- high-temperature V3O5: r2SCAN bulk modulus B_0 222 GPa [lab value: V3O5 (P2/c): bulk modulus 269 GPa (single crystal, isothermal, linear PV fit, diamond anvil cell XRD)]
- ordered Mg0.5Zn0.5Se in No. 31: r2SCAN+rVV10 bulk modulus B_0 58 GPa
- Ga2Al2P3Sb in No. 160: PBEsol bulk modulus B_0 71 GPa
- NaBaP3O9 in No. 19: r2SCAN bulk modulus B_0 39 GPa
- TiNb2C3 in C2/c: r2SCAN bulk modulus B_0 297 GPa
- EuAu2 in No. 74: r2SCAN bulk modulus B_0 71 GPa
- YIr in No. 194: HSE03 (remark: doubtful: it relaxed to a cell whose proportions differ from the given one's by over 8%) bulk modulus B_0 113 GPa
- BaAs8 in No. 2: r2SCAN bulk modulus B_0 31 GPa
- TlCrP2O7 in No. 14: r2SCAN+U bulk modulus B_0 69 GPa
- Sr2MgCdAs2Te in No. 160: r2SCAN+rVV10 bulk modulus B_0 48 GPa
- CuMnIn2Te4 in I-42m: r2SCAN+rVV10 bulk modulus B_0 39 GPa
- Hf2VS4 in C2/m: r2SCAN bulk modulus B_0 87 GPa
- BaWS4 in No. 141: PET-MAD-S 1.6 (machine-learned potential) bulk modulus B_0 27 GPa
- Sc3Hf in Pmm2: r2SCAN bulk modulus B_0 67 GPa
- Zr2Rh3Zn2 in No. 12: r2SCAN bulk modulus B_0 148 GPa
- Mn6FeCo in No. 123: r2SCAN bulk modulus B_0 112 GPa
- Y2TiFeSi2 in P-4m2: r2SCAN bulk modulus B_0 92 GPa
- Mg3PdIn in No. 12: r2SCAN bulk modulus B_0 58 GPa
- SrZrPt2Zn2 in P-3m1: r2SCAN bulk modulus B_0 86 GPa
- Sr3InAlSn2 in No. 44: r2SCAN bulk modulus B_0 38 GPa
- NdCo2Ge2 in No. 139: r2SCAN bulk modulus B_0 114 GPa
- BaCaPI in No. 160: PBEsol bulk modulus B_0 32 GPa
- LuPd4In in No. 216: HSE06 bulk modulus B_0 132 GPa
- MgHfAu2 in No. 225: r2SCAN bulk modulus B_0 135 GPa
- NdPt2Si2 in No. 129: r2SCAN bulk modulus B_0 161 GPa
- ZnScGaS3Te in No. 1: MACE-MPA-0+D3(BJ) (machine-learned potential) bulk modulus B_0 39 GPa
- η-Ti3NiAl2O: r2SCAN bulk modulus B_0 170 GPa
- Ni2Cu4Sn5 in C2/c: LDA bulk modulus B_0 119 GPa
- HfIn2 in No. 123: PET-MAD-S 1.6 (machine-learned potential) bulk modulus B_0 75 GPa
- simple cubic Sn: r2SCAN bulk modulus B_0 53 GPa [lab value: Sn (β, I41/amd): bulk modulus 58 GPa]
- Cs2FeF5 in No. 123: PET-OMat-S (machine-learned potential) bulk modulus B_0 21 GPa
- ZnIn2GeAs4 in I-42m, on the lattice of ZnIn2SnAs4: PBEsol bulk modulus B_0 47 GPa